MgZn₃O₄ (Amm2)
functional: PBE
unit cell volume: 206.4 Å³
number of atoms in the cell: 16
volume per atom: 12.90 Å³

YScFe₄B₄ (P4/mmm)
functional: r2SCAN
unit cell volume: 111.7 Å³
number of atoms in the cell: 10

ScNi₄As₂ (P4₂/mnm)
functional: r2SCAN
unit cell volume (14 atoms): 184.7 Å³
volume per atom: 13.19 Å³

alpha-cristobalite SiO2 (P41212)
functional: LDA
unit cell volume: 151.6 Å³
number of atoms in the cell: 12

KMgBrCl₂ (P4/mmm)
functional: r2SCAN
unit cell volume: 131.8 Å³
number of formula units Z: 1

hcp Pb (P6₃/mmc)
functional: PBE
unit cell volume: 63.54 Å³
number of atoms in the cell: 2
volume per atom: 31.77 Å³

LiScN₂Br₂ (P2₁/c)
functional: PBEsol
unit cell volume (12 atoms): 270.6 Å³

WRuN (P2/m)
functional: r2SCAN+SOC
unit cell volume: 69.11 Å³
number of formula units Z: 2
volume per atom: 11.52 Å³